Simulation summary

Crystal & Symmetry & Theory & Remark & Result \\
\hline
tetragonal LiAg2PSe4 & I-4 & r²SCAN & - & unit cell volume (16 atoms) 387.2 Å³ \\
tetragonal MnRhIr & P4/mmm & r²SCAN & - & unit cell volume (24 atoms) 327.8 Å³ \\
Fe3Pd & Pmmn & PET-OMat-S (machine-learned potential) & - & unit cell volume (8 atoms) 102.2 Å³ \\
monoclinic ordered MoS0.25Se1.75 & Pm & rev-vdW-DF2 & - & unit cell volume (12 atoms) 248.9 Å³; volume per atom 20.74 Å³ \\
PdAuAgIn & I-4m2 & AM05 & - & unit cell volume 135.0 Å³; number of atoms in the cell 8 \\
cubic Be3Mn4Si3O12Se & P-43n & HISS & not the ground state & unit cell volume 577.4 Å³; number of atoms in the cell 46; volume per atom 12.55 Å³ \\
trigonal KAlMo2O8 (potassium aluminium molybdate) & P-3m1 & MACE-MPA-0 (machine-learned potential) & - & unit cell volume (12 atoms) 206.0 Å³ \\
tetragonal Zn2SnAs2I2 & P-4m2 & r2SCAN+rVV10 & - & unit cell volume (Z = 1) 207.6 Å³ \\
Heusler Co2TiSi & - & optB88-vdW & - & unit cell volume 189.6 Å³; number of formula units Z 4; volume per atom 11.85 Å³ \\
rhombohedral Lu3As5O12 & R3 & HSE06 & - & unit cell volume (hexagonal axes, Z = 6) 1718 Å³ \\
Sc4SeS2 & R-3m & r²SCAN & - & unit cell volume (hexagonal axes) 415.8 Å³; number of atoms in the cell 21 \\
WTiN & R3m & LDA & - & unit cell volume (hexagonal axes, Z = 3) 105.4 Å³ \\